monoclinic Ga$_2$O$_3$; PBEsol, quasi-harmonic to first order; mean linear thermal expansion at 300 K by PBEsol 5.5 10⁻⁶/K; mean linear thermal expansion from 300 to 1000 K by PBEsol 7.0 10⁻⁶/K; mean Grüneisen parameter at 300 K by PBEsol 0.92; thermal pressure coefficient at 300 K by PBEsol 2.69 MPa/K; vs expt.: linear thermal expansion coefficient = 7 10⁻⁶/K
CaFe2O4-type MgAl$_2$O$_4$; PBEsol, quasi-harmonic to first order; mean linear thermal expansion at 300 K by PBEsol 9.3 10⁻⁶/K; mean linear thermal expansion from 300 to 1000 K by PBEsol 11.47 10⁻⁶/K; mean Grüneisen parameter at 300 K by PBEsol 1.66; thermal pressure coefficient at 300 K by PBEsol 5.49 MPa/K; vs expt.: MgAl2O4 (Fd-3m): Grüneisen parameter = 1.4 (thermodynamic gamma); MgAl2O4 (spinel, Fd-3m): linear thermal expansion coefficient = 9 10⁻⁶/K (mean value)